Calculated properties

orthorhombic Cl4 Na2 Zn1 [Pnma, No. 62] | r²SCAN | dE_g/dP: 52.2 meV/GPa | computed derivative of the band gap with respect to ln V: -0.99 eV | computed slope of the minimum direct gap vs. ln(V/V_0): -0.99 eV | incompressibility K: 19.0 GPa